{"formula": "orthorhombic germanium(II) sulfide", "xc": "rev-vdW-DF2", "unit cell volume (Z = 4) [Å³]": 167.0}
{"formula": "KZn4AsO3", "sg": "P-6m2, No. 187", "xc": "PBE", "unit cell volume [Å³]": 153.9, "number of formula units Z": 1}
{"formula": "SnSi3Ge4", "sg": "P-43m", "xc": "PET-OMAD-S (machine-learned potential)", "unit cell volume [Å³]": 182.9, "number of formula units Z": 1}
{"formula": "Na3RhF6", "sg": "P2_1/c, No. 14", "xc": "PBEsol", "volume of the conventional unit cell [Å³]": 254.2, "number of atoms in the cell": 20}
{"formula": "HfRh2Ga", "sg": "Immm, No. 71", "xc": "PBEsol", "cell volume [Å³]": 120.6, "number of formula units Z": 2}
{"formula": "rock-salt tantalum monocarbide", "xc": "PBE", "cell volume (8 atoms) [Å³]": 89.84, "volume per atom [Å³]": 11.23}
{"formula": "Ir2RhAl3", "sg": "Cmmm", "xc": "PBEsol", "cell volume [Å³]": 159.4, "number of formula units Z": 2}
{"formula": "AgInSeS", "sg": "Cc, No. 9", "xc": "r2SCAN+rVV10", "unit cell volume [Å³]": 412.3, "number of formula units Z": 4}
{"formula": "Ta3Ru4Ga", "sg": "P4/mmm, No. 123", "xc": "r2SCAN", "unit-cell volume [Å³]": 121.0, "number of atoms in the cell": 8, "volume per atom [Å³]": 15.12}
{"formula": "Pb3MgSe4", "sg": "R-3m, No. 166", "xc": "r2SCAN", "unit cell volume (hexagonal axes, Z = 3) [Å³]": 652.8, "volume per atom [Å³]": 27.20}
{"formula": "LaIrPdSb2", "sg": "P4/nmm", "xc": "r2SCAN", "conventional cell volume [Å³]": 224.1, "number of atoms in the cell": 10, "volume per atom [Å³]": 22.41}
{"formula": "α-SnS", "sg": "Pnma", "xc": "r2SCAN", "volume of the conventional unit cell [Å³]": 204.7, "number of formula units Z": 4}
{"formula": "Si5H4", "sg": "Imm2", "xc": "r2SCAN", "unit cell volume [Å³]": 283.0, "number of formula units Z": 2}
{"formula": "DyMg3", "sg": "Fm-3m, No. 225", "xc": "r2SCAN", "volume of the conventional unit cell [Å³]": 387.4, "number of formula units Z": 4}
{"formula": "Gd2Os3Al", "sg": "P6_3/mmc, No. 194", "xc": "r2SCAN", "conventional cell volume [Å³]": 219.4, "number of formula units Z": 2}
{"formula": "TaFeSn4", "sg": "P4/nbm", "xc": "r2SCAN", "unit cell volume [Å³]": 253.6, "number of formula units Z": 2, "volume per atom [Å³]": 21.13}
{"formula": "rock-salt ZrN", "sg": "Fm-3m", "xc": "PBEsol", "volume of the unit cell (Z = 4) [Å³]": 94.28}
{"formula": "AlSCl", "sg": "R3m, No. 160", "xc": "PET-OMAD-S+D3(BJ) (machine-learned potential)", "unit cell volume (hexagonal axes, Z = 3) [Å³]": 197.4}
{"formula": "CoRu2Sb", "sg": "Fm-3m, No. 225", "xc": "rVV10", "unit cell volume (16 atoms) [Å³]": 241.1}
{"formula": "Na10YbSn12", "sg": "I-43m", "xc": "r2SCAN", "cell volume V (Z = 2) [Å³]": 1403}
{"formula": "WMoRhRu", "sg": "Pmmm, No. 47", "xc": "LDA", "volume of the unit cell (Z = 1) [Å³]": 56.58}
{"formula": "Sr2ZnF6", "sg": "C2/c, No. 15", "xc": "r2SCAN", "volume of the unit cell (Z = 4) [Å³]": 560.5}
{"formula": "manganese distannide", "sg": "I4/mcm, No. 140", "xc": "PBEsol", "unit-cell volume [Å³]": 224.5, "number of atoms in the cell": 12}
{"formula": "Cs2Na2MgCd3Sb4", "sg": "Cm, No. 8", "xc": "r2SCAN", "unit cell volume (24 atoms) [Å³]": 791.2}
{"formula": "C6HBr2N3O6", "sg": "C2, No. 5", "xc": "r2SCAN+rVV10", "unit cell volume (36 atoms) [Å³]": 490.6}
{"formula": "YInS3", "sg": "Pnma", "xc": "r2SCAN", "volume of the conventional unit cell [Å³]": 421.4, "number of atoms in the cell": 20}
{"formula": "rubidium silver bismuth chloride", "sg": "Fm-3m, No. 225", "xc": "r2SCAN", "unit cell volume [Å³]": 1236, "number of formula units Z": 4, "volume per atom [Å³]": 30.89}
{"formula": "yttrium sesquisulfide", "sg": "P-3m1, No. 164", "xc": "r2SCAN", "unit cell volume [Å³]": 117.5, "number of atoms in the cell": 5}
{"formula": "lutetium orthoniobate", "sg": "Cmmm, No. 65", "xc": "PBEsol", "cell volume V (12 atoms) [Å³]": 151.7}
{"formula": "Li2MnCoP2", "sg": "P-4m2, No. 115", "xc": "r2SCAN+rVV10", "cell volume V [Å³]": 78.90, "number of atoms in the cell": 6}
{"formula": "olivine manganese(II) orthogermanate", "xc": "r2SCAN+U", "volume of the unit cell (28 atoms) [Å³]": 342.4}
{"formula": "ScCuAg", "sg": "I4mm, No. 107", "xc": "r2SCAN", "cell volume V [Å³]": 100.3, "number of formula units Z": 2}